First-principles data

| formula | symmetry | theory | unit cell volume [Å³] | number of atoms in the cell |
|---|---|---|---|---|
| Sc₈P₂As₂BiSb₃ | #12 | DFT-r2SCAN | 726.8 | 32 |